compound & symmetry & method & result \\
\hline
Ag$_2$ScGaS$_4$ & I$\bar{4}$ & r2SCAN meta-GGA & nearest neighbours (Ga–S) 2.28 Å; nearest neighbours (Sc–S) 2.45 Å; nearest neighbours (Ag–S) 2.55 Å \\
C$_9$H$_{10}$ & P2$_1$/c & r²SCAN+rVV10 & nearest neighbours (C–H) 1.08 Å; nearest neighbours (C–C) 1.34 Å \\
Zr$_3$Ru$_4$Sb & R$\bar{3}$m & r2SCAN meta-GGA & nearest neighbours (Zr–Ru) 2.77 Å; nearest neighbours (Ru–Sb) 2.82 Å \\
FeCoNi & I4mm & r2SCAN meta-GGA & nearest neighbours (Co–Ni) 2.46 Å; nearest neighbours (Fe–Fe) 2.46 Å \\
Ba$_6$Ga$_2$O & P2$_1$/c & r2SCAN meta-GGA & nearest neighbours (Ba–O) 2.75 Å; nearest neighbours (Ba–Ga) 3.33 Å \\
LaRuAl$_4$ & Pmma & r2SCAN meta-GGA & nearest neighbours (Ru–Al) 2.37 Å; nearest neighbours (La–Ru) 3.06 Å \\
PtTeICl & P21/m & r²SCAN+rVV10 & nearest neighbours (Pt–Te) 2.61 Å; nearest neighbours (Pt–I) 2.77 Å; nearest neighbours (Te–Cl) 2.92 Å \\
Mn$_3$Ni$_4$Sn & R$\bar{3}$m & r2SCAN meta-GGA & nearest neighbours (Mn–Ni) 2.46 Å; nearest neighbours (Ni–Sn) 2.62 Å \\
VMnRh$_6$ & P4/mmm & r2SCAN meta-GGA & nearest neighbours (Rh–Rh) 2.64 Å; nearest neighbours (V–Rh) 2.64 Å; nearest neighbours (Mn–Rh) 2.68 Å \\
Cu$_2$HfTe$_3$ & C2/m & r2SCAN meta-GGA & nearest neighbours (Cu–Te) 2.57 Å; nearest neighbours (Hf–Te) 2.74 Å \\
CoCrRuO$_6$ & P4$_2$nm & r²SCAN+U & nearest neighbours (Co–O) 1.87 Å; nearest neighbours (Cr–O) 1.89 Å; nearest neighbours (Ru–O) 1.89 Å \\
Cu$_2$HgSiSe$_2$S$_2$ & Fmm2 & r2SCAN meta-GGA & nearest neighbours (Si–S) 2.15 Å; nearest neighbours (Cu–S) 2.29 Å; nearest neighbours (Si–Se) 2.30 Å; nearest neighbours (Hg–Se) 2.63 Å \\